Computed values

Compound, Symmetry, Theory, Result
face-centered cubic Sr, -, LDA, volume of the unit cell 194.9 Å³; number of atoms in the cell 4
Mg3Ba3Sb2AsH3, R3, WC, "volume of the unit cell (hexagonal axes, Z = 3) 849.7 Å³"